Calculated properties

| formula | symmetry | system | method | remark | result |
|---|---|---|---|---|---|
| tetragonal HfNb2N | P4/nmm, no. 129 | - | HSE06 | doubtful: the average over energy may be far from the value at the Fermi level itself, and can even change the other way | density of states within about 0.2 eV of the Fermi level 0.586 states/eV per atom |
| trigonal Pd3AuSn2 | P-3m1, no. 164 | - | MS0 | - | density of states within about 0.2 eV of the Fermi level 0.354 states/eV per atom |
| orthorhombic VWAuPt | Pmmm, no. 47 | constrained to the VWRhPt lattice | revTPSS | - | density of states within about 0.2 eV of the Fermi level 0.942 states/eV per atom; mean Fermi velocity 3.355 10⁵ m/s |
| tetragonal Zr2TiCu | P4/mmm, no. 123 | +3% biaxial strain parallel to (100), zero out-of-plane strain | GGA-PBEsol | - | density of states within about 0.2 eV of the Fermi level 0.844 states/eV per atom; mean Fermi velocity 2.764 10⁵ m/s; energy relative to the unstrained cell 25.93 meV/atom; mean in-plane stress, positive in tension 7.146 GPa |
| LaNi2SnP | - | (100) film, about 11 Å thick (on the ordered crystal's own axes) | GGA-PBEsol | - | density of states within about 0.2 eV of the Fermi level 0.663 states/eV per atom |
| hexagonal Sr3ZnGe3Si2 | P-62m, no. 189 | - | LDA | - | density of states within about 0.2 eV of the Fermi level 0.353 states/eV per atom |
| tetragonal TaSiTe | P4/nmm, no. 129 | 2D form, 1 monolayer | LDA | - | density of states within about 0.2 eV of the Fermi level 0.438 states/eV per atom |
| monoclinic MoSe2 | P2_1/m, no. 11 | (001)-plane biaxial strain: -2.4% | rev-vdW-DF2 | doubtful: the average over energy may be far from the value at the Fermi level itself, and can even change the other way | density of states within about 0.2 eV of the Fermi level 0.272 states/eV per atom |
| Mo3Ag | Pm-3n | - | GGA-PBEsol | - | density of states within about 0.2 eV of the Fermi level 0.722 states/eV per atom |
| tetragonal TiPt2Cu (100) surface | I4/mmm, no. 139 | 3.9 Å thin film | GGA-PBEsol | - | density of states within about 0.2 eV of the Fermi level 0.946 states/eV per atom |
| tetragonal MnFe2Pd3 | P4/mmm, no. 123 | - | HSE06 | not the ground state; doubtful: it relaxed to a cell whose proportions differ from the given one's by over 8% | density of states within about 0.2 eV of the Fermi level 0.307 states/eV per atom; spin polarisation near the Fermi level -39.63 %; largest spin moment on one atom 4.417 μB |
| Mg3Sc2Ru | P4/mmm | - | r²SCAN | - | density of states within about 0.2 eV of the Fermi level 0.406 states/eV per atom; Drude plasma energy (mean over directions) 4.874 eV; Drude plasma energy (in the basal plane) 4.658 eV; Drude plasma energy (along c) 5.279 eV; resistivity times mean free path, ρλ (mean over directions) 14.74 10⁻¹⁶ Ω m²; resistivity times mean free path, ρλ (in the basal plane) 16.32 10⁻¹⁶ Ω m² |
| cubic Mg3Cu3P4 | P-43m, no. 215 | constrained to the Mg3Cu3As4 lattice | r2SCAN+D3(BJ) | - | density of states within about 0.2 eV of the Fermi level 0.565 states/eV per atom |
| monoclinic WOBr3 | C2/m, no. 12 | +2% [100] uniaxial strain | LDA | - | density of states within about 0.2 eV of the Fermi level 0.922 states/eV per atom |
| hexagonal Sr2PdGa3 | P-6m2, no. 187 | - | MS-PBEl | - | density of states within about 0.2 eV of the Fermi level 0.618 states/eV per atom |
| Zn3SnS4 | P4/mmm | - | HISS | - | density of states within about 0.2 eV of the Fermi level 0.086 states/eV per atom |